First-principles data

According to evGW0 from r2SCAN, orthorhombic LaAsTe (space group Pnma, #62) has a lowest direct quasiparticle bandgap at the evGW₀ level of 0.60 eV.